According to r2SCAN, monoclinic Ca2YTaO6 (P21/c, #14) has a net magnetic moment per f.u. of 0.00 μB.